First-principles data

With r2SCAN meta-GGA, we obtain for hexagonal CaHfCu4Al2 (P-6m2) a conventional cell volume (Z = 1) of 131.8 Å³.
With r2SCAN meta-GGA, we obtain for FeCo3Al2 (P-3m1) a conventional cell volume of 67.86 Å³ and a number of atoms in the cell of 6.